{"compound": "half-Heusler MgNiSb", "space_group": "F-43m", "method": "HSEsol", "magnetic moment [μB per formula unit]": 0.00}
{"compound": "intermetallic Mg2Zr", "space_group": "P-3m1", "method": "r²SCAN", "magnetic moment [μB per formula unit]": 0.00}
{"compound": "Ge(SO4)(TeO3)", "space_group": "P3", "method": "r2SCAN+rVV10", "total spin moment [μB per formula unit]": 0.00}
{"compound": "intermetallic Cu2MnSn", "space_group": "Ama2", "method": "GGA-PBE", "remark": "not the ground state", "total magnetic moment per formula unit [μ_B]": 2.96}